Computed values

| compound | symmetry | case | method | remark | result | measured |
|---|---|---|---|---|---|---|
| calcium tartrate | C2/c | vacancy on the oxygen sublattice, 8f site at (0.1, 0.46, 0.8), in equilibrium with the host's decomposition products | r²SCAN+rVV10 with HSE06 band edges | - | formation energy with Fermi level at valence band top (charge +2) -1.85 eV; formation energy with Fermi level at valence band top (charge 0) 0.38 eV | - |
| Ti3VSb2(PO4)6 | R3 | - | r²SCAN+U | - | magnetisation 0.024 T | - |
| IrAgZnGa | F-43m | - | LDA | without LO-TO splitting | highest zone-center phonon 200 cm⁻¹ | - |
| ZrSe2Br2 | C2/m | (001) biaxial strain, ε = -2.4% | DD-RSH-CAM+SOC | - | computed band gap 2.50 eV | - |
| Cu5Zn4In | P4/mmm | under uniaxial strain of +0.8% in the [110] direction | LDA | - | computed band gap 0.00 eV | - |
| LaMgCo2Ge2 | P4mm | - | r²SCAN + spin-orbit coupling | - | orbital moments (spins along c, Co) 0.032 μB; orbital moments (spins along a, Co) 0.041 μB | - |
| palladium nitrate | P2_1/c | - | r²SCAN+rVV10 | without LO-TO splitting | highest zone-center phonon 1550 cm⁻¹ | - |
| Sr2CoAuP2 | P-6m2 | - | HISS | doubtful: the run may have ended in a false, metastable or unconverged electronic or spin state | lowest optical phonon at the zone centre (negative if imaginary) -462.2 cm⁻¹ | - |
| gallium arsenide | - | nickel-for-gallium substitution | r²SCAN with HSE06 band edges | - | transition level above valence band (0/-1) 0.39 eV; transition level below conduction band (0/-1) 0.97 eV; transition level above valence band (-1/-2) 1.22 eV; transition level below conduction band (-1/-2) 0.13 eV | GaAs (F-43m): defect level above the valence band = 0.35 eV (for Ni, acceptor), defect level above the valence band = 0.35 eV (for Ni, acceptor, Ga site), defect level above the valence band = 0.35 eV (single crystal, for Ni, acceptor, Ni3+/Ni2+, Ga site, Hall effect vs temperature), defect level below the conduction band = 0.4 eV (for Ni, 0 K, second acceptor level, substitutional, DLTS) |
| InZrS2 | P-3m1 | - | r²SCAN | - | states at the Fermi level per eV per atom of its element (In 5s) 0.078; states at the Fermi level per eV per atom of its element (In 5p) 0.54; states at the Fermi level per eV per atom of its element (Zr 4d) 0.77; states at the Fermi level per eV per atom of its element (S 3p) 0.096 | - |
| C2/c SrAl4O7(100) on I-42m Cu2CdGeSe4(001) | - | - | r²SCAN+rVV10 with HSE06 band edges | - | valence offset (film less substrate) -1.63 eV; conduction offset (film less substrate) 3.14 eV | - |
| bismuth nickelate | P-1 | - | r²SCAN+U | - | hole mass (at 32° from a) 3.1 m_e; hole mass (at 32° from c) 3.5 m_e; hole mass (at 16° from the normal to the ac plane) 3.9 m_e | - |
| La2Ru3RhSi4 | P-4m2 | - | r²SCAN | - | highest phonon energy 49 meV | - |
| YbS2 | P-1 | (10-2) surface, 7 S termination above S | r²SCAN | - | moment within spheres of topmost atoms (Yb) 0.56 μB | - |
| Ca3LaGe2 | Pmc2_1 | - | r²SCAN | - | formation energy -0.69 eV per atom | - |
| CsCl4F | C2/m | - | r²SCAN+rVV10 | - | hole mass (at 10° from [101]) 1.6 m_e; hole mass (along b) 17 m_e; hole mass (at 8° from [10−1]) 25 m_e | - |
| CsBS2 | R-3c | - | r²SCAN+rVV10 | - | hole mass (in the ab plane) 3.3 m_e; hole mass (along c) 8.1 m_e | - |
| Ca3Al2P4 | Pnnm | - | r²SCAN | - | elastic constant (C11) 58.8 GPa; elastic constant (C12) 40.3 GPa; elastic constant (C13) 34.7 GPa; elastic constant (C22) 130 GPa; elastic constant (C23) 38.3 GPa; elastic constant (C33) 144 GPa | - |
| Ni2PtGa | P4/mmm | - | r²SCAN | - | formation energy -0.39 eV per atom | - |
| L12 TiRh3 | - | - | r²SCAN | - | resistivity rise at 300 K 0.37 % per K; resistivity at 77 K 1.6 μΩ cm; resistivity of 8nm wire along best of three axes at 300 K 21 μΩ cm; current weighted mean free path at 300 K 7.1 nm; Drude lifetime at 300 K 11 fs; electronic thermal conductivity by Wiedemann Franz at 300 K 61 W/(m K) | - |
| LiPrIn2 | Cmcm | - | r²SCAN+rVV10 | - | bulk modulus 52 GPa | - |
| Ca2Co5B4 | Fmmm | - | r²SCAN | - | mean Bader charge (Ca) 1.35 e; mean Bader charge (Co) -0.17 e; mean Bader charge (B) -0.46 e | - |
| non-crystalline Si2N2O | - | chlorine-for-nitrogen substitution, site-averaged | HSE06 | this method failed its lab check in oxides; a learned potential made the glass; only 2 of 6 sites gave a value | effective correlation energy U (charge +1) -1.34 eV; effective correlation energy U (charge 0) 2.43 eV | - |
| WIr | I4_1/amd | - | HSE06 | - | formation energy -0.14 eV per atom | - |
| CaPtIn | Pnma | - | r²SCAN | - | shear modulus 28.5 GPa; Young's modulus 76.6 GPa; Poisson ratio 0.34; density 8.65 g/cm³; hydrostatic bulk modulus 80.7 GPa; universal anisotropy index 0.60 | - |
| C11H10N4O3 | P-1 | - | HSE06 | - | computed band gap 3.77 eV | - |
| cubic BP (110) on a cubic Ge (110) substrate | - | - | r²SCAN+rVV10 | - | work of separation 2.12 J/m²; shortest distance across 2.05 Å; interface dipole 0.68 eV | - |
| Tl3SeI | P6_3/mmc | - | r²SCAN+rVV10 | - | volume 36.1 Å³ per atom | - |
| InAl2N3 | I-4m2 | +1.5% uniaxial strain along [110] | PET-MAD-S 1.6 (machine-learned potential) | - | mean lattice thermal conductivity at 300 K 93.30 W/(m K); lattice thermal conductivity across the c axis at 300 K 113.5 W/(m K); mean lattice thermal conductivity at 300 K with a single isotope of each element 93.91 W/(m K) | - |
| Hg7Al | Fm-3m | - | SG4 | - | volume 22.1 Å³ per atom | - |
| BaMgCu5P2 | P4/mmm | - | PBEsol | - | formation energy -0.38 eV per atom | - |
| CrMo2Te2Se4 | Pc | - | r²SCAN+rVV10 | - | mean Bader basin volume (Cr) 11.8 Å³; mean Bader basin volume (Mo) 14.2 Å³; mean Bader basin volume (Te) 30.1 Å³; mean Bader basin volume (Se) 24.9 Å³ | - |